Computed values

At the MACE-MPA-0+D3(BJ) (machine-learned potential) level, hexagonal Al4B4N4As3P (#187) (remark: doubtful: it relaxed to a cell whose proportions differ from the given one's by over 8%) shows a unit-cell volume (16 atoms) of 214.0 Å³. According to r2SCAN, RbKBa2F6 (P21/m) has a volume of the unit cell of 407.4 Å³ and a number of atoms in the cell of 20. At the GFN1-xTB (tight binding) level, α-tin shows a unit cell volume (8 atoms) of 275.5 Å³. At the r2SCAN level, huntite CaMg3(CO3)4 shows a unit cell volume (hexagonal axes, Z = 3) of 608.4 Å³. At the r2SCAN level, tetragonal GdPtAl3 (#107) shows a unit cell volume of 192.3 Å³, a number of atoms in the cell of 10 and a volume per atom of 19.23 Å³. At the EAM (force field) level, Ta7W (Cmmm) shows a cell volume V (16 atoms) of 282.9 Å³ and a volume per atom of 17.68 Å³. According to WC, K2BaMoWO8 (R3m) has a unit cell volume (hexagonal axes) of 654.0 Å³ and a number of formula units Z of 3. According to r2SCAN+rVV10, Ga4SnTeSe4 (R3m) has a conventional cell volume (hexagonal axes, 30 atoms) of 813.0 Å³. At the r2SCAN level, monoclinic ZnInAlSnN4 (#7) shows a unit cell volume of 209.4 Å³ and a number of formula units Z of 2. According to r2SCAN, Mg2Ni5CuB (I4/mmm) has a unit-cell volume (Z = 4) of 408.6 Å³. At the PET-OMat-S+D3(BJ) (machine-learned potential) level, orthorhombic ZnSbI (#63) shows a unit cell volume of 399.3 Å³, a number of formula units Z of 4 and a volume per atom of 33.28 Å³. According to MS0, tetragonal Ti2WNi (#123) has a cell volume (Z = 1) of 58.34 Å³. According to LDA, B11 TiAu (P4/nmm) has a conventional cell volume (Z = 2) of 63.92 Å³ and a volume per atom of 15.98 Å³. At the PBEsol level, monoclinic In2GaAlSb4 (#6) shows a unit cell volume of 253.3 Å³ and a number of formula units Z of 1. According to r2SCAN, hexagonal La5Sn3Se (#193) has a unit cell volume of 580.3 Å³ and a number of formula units Z of 2. At the r2SCAN+SOC level, AlNb2C2 (Immm) shows a unit cell volume (Z = 2) of 124.0 Å³ and a volume per atom of 12.40 Å³. According to PBEsol, hexagonal Mo3GaC2 (#194) has a unit cell volume of 145.8 Å³ and a number of atoms in the cell of 12. At the PBEsol level, tetragonal MnFe2Pt2Ni5 (#99) shows a cell volume V (10 atoms) of 119.1 Å³ and a volume per atom of 11.91 Å³. At the r2SCAN level, bcc germanium shows a unit cell volume of 37.47 Å³ and a number of atoms in the cell of 2. According to HSE06+D3, orthorhombic CIN (#59) has a unit cell volume of 173.6 Å³ and a number of formula units Z of 2. According to r2SCAN+rVV10, KPb3SbTe5 (C2/m) has a volume of the conventional unit cell of 1385 Å³ and a number of atoms in the cell of 40. According to r2SCAN, orthorhombic SrCaSi (#62) has a cell volume (Z = 4) of 363.5 Å³. At the MACE-MPA-0 (machine-learned potential) level, hexagonal Ir3Ni3Ge2Si (#189) shows a unit cell volume (Z = 1) of 116.8 Å³. At the r2SCAN level, La2Mn3O9 (P-3m1) shows a volume of the conventional unit cell of 159.5 Å³, a number of formula units Z of 1 and a volume per atom of 11.39 Å³. At the PBEsol level, cubic chromium (#229) shows a unit-cell volume of 22.33 Å³ and a number of atoms in the cell of 2. According to SevenNet-0 (machine-learned potential), Rb2TeF4Br2 (I4/mmm) has a volume of the conventional unit cell of 508.6 Å³ and a number of formula units Z of 2. At the PBEsol level, tetragonal Mg2PtRhCu4 (#139) shows a unit cell volume of 211.9 Å³ and a number of formula units Z of 2. According to r2SCAN+rVV10, rhombohedral potassium hexafluoroaurate (#166) has a cell volume (hexagonal axes, Z = 3) of 347.5 Å³ and a volume per atom of 14.48 Å³. At the r2SCAN level, HfRhGe (P-62m) shows a cell volume V (9 atoms) of 146.3 Å³. According to r2SCAN+rVV10, rhombohedral InTaCl6 (#166) has a unit cell volume (hexagonal axes) of 647.8 Å³ and a number of atoms in the cell of 24. According to r2SCAN, orthorhombic Ca2PbZr3O9 (#62) has a unit cell volume of 799.8 Å³, a number of formula units Z of 4 and a volume per atom of 13.33 Å³. According to HSE06, orthorhombic Nb3O7F (#35) has a unit cell volume (Z = 2) of 271.0 Å³.